| Crystal | Space group | System | Theory | Remark | Result |
|---|---|---|---|---|---|
| Ta<sub>2</sub>Cr<sub>3</sub>C<sub>2</sub>N<sub>3</sub> | P3m1 | - | PBEsol+DMFT | - | maximum long-time d-shell magnetic moment in the paramagnetic phase 0.327 μ_B; maximum instantaneous local moment of a d shell 1.929 μ_B; mass enhancement m*/m 1.278 |
| scandium(0001)–nickel disilicide (110) (fluorite type) interface | - | - | r2SCAN+rVV10 | this method failed its lab check | interfacial work of separation 3.60 J m⁻²; min(W<sub>sep</sub>, 2γ_metal) 3.00 J m⁻²; θ<sub>c</sub> 0 deg |
| Pt<sub>5</sub>TlSi | P4/mmm | - | PBEsol + spin-orbit coupling | - | superconducting gap parameter Δ 0.016 meV; λ<sub>L</sub> 59 nm; SC coherence length (ξ) 3800 nm; γ (with electron-phonon mass enhancement) 13 mJ/(K² mol of formula units); density of states at the Fermi level for both spins 0.57 per eV per atom; intraband plasma frequency Ω<sub>p</sub> 3.9 eV |
| MgV5O12 | P1 | - | r2SCAN+U | - | Bader partial charge averaged over Mg sites 1.76 e; Bader partial charge averaged over V sites 2.25 e; Bader partial charge averaged over O sites -1.09 e |
| silver gallium oxide (AgGaO<sub>2</sub>) | R3m | - | DFT-r2SCAN | - | n<sub>o</sub> 2.337; refractive index n<sub>c</sub> (E ∥ c) 2.413 |
| Li<sub>3</sub>(TeO<sub>3</sub>)(OH) | P2<sub>1</sub>/m | - | r2SCAN+rVV10 shifted to the HSE06 gap | - | n(589 nm, E ⊥ ab) 1.72; index of refraction along b at a wavelength of 589 nm 1.81; refractive index at 589 nm for light polarized along a 1.83 |
| MoCr<sub>2</sub>Al | Fm-3m | - | DFT-PBEsol | - | average volume per atom 13 A^3/atom |
| K<sub>2</sub>AgSb<sub>3</sub>O<sub>9</sub> | Pn-3 | nitrogen-on-oxygen substitution, 24h site at (0.04, 0.09, 0.75) | DFT-HSE06 | - | (0/1−) acceptor level above the valence band 1.79 eV; (0/1−) acceptor level below the conduction band 1.13 eV |
| V<sub>4</sub>InC<sub>2</sub>Sb | P-6m2 | (11-20) face, 6.1 Å thick film | DFT-HSE06 | - | computed VBM–CBM gap 0.0 eV |
| CsYSeS | P6<sub>3</sub>mc | - | r2SCAN+rVV10 | - | mean atoms-in-molecules (AIM) basin volume for Cs 35.7 Å^3; mean atoms-in-molecules (AIM) basin volume for Y 15.1 Å^3; mean atoms-in-molecules (AIM) basin volume for Se 36.6 Å^3; mean atoms-in-molecules (AIM) basin volume for S 33.4 Å^3 |
| CaCuSb<sub>2</sub> | P4/nmm | - | PET-OMat-S (machine-learned potential) | - | average volume per atom 24 A^3/atom |
| Sc<sub>5</sub>Bi<sub>4</sub>Se | Immm | - | DFT (LDA) | doubtful: it includes the strain energy of another functional's geometry | formation enthalpy -0.9 eV/atom |
| CsAg<sub>2</sub>HfF<sub>8</sub> | C2/m | - | DFT-HSE06 | - | computed VBM–CBM gap 1.0 eV |
| Sc<sub>4</sub>MnRh<sub>5</sub> | P4/mmm | - | DFT-r2SCAN | - | volume-normalised absorption cross-section of a small spherical particle in water over 400–700 nm 21 μm²/μm³; volume-normalised absorption cross-section of a small spherical particle in water over 700–1350 nm 5.2 μm²/μm³ |
| RuMo<sub>2</sub>Se<sub>4</sub> | P1 | - | DFT-r2SCAN | - | electron effective mass for density of states calculations 8.0 m_e; effective density of states for electrons at T = 300 K 5.7e+20 cm⁻³; energy separation to the next conduction band 0.15 eV; effective mass (holes) 2.0 m_e; hole density-of-states effective mass 3.2 m_e; N<sub>V</sub> (300 K) 1.4e+20 cm⁻³ |
| Ag5I4Cl | R3m | - | r2SCAN+rVV10 | - | mean atoms-in-molecules (AIM) basin volume for Ag 25.1 Å^3; mean atoms-in-molecules (AIM) basin volume for I 42.9 Å^3; mean atoms-in-molecules (AIM) basin volume for Cl 29.8 Å^3 |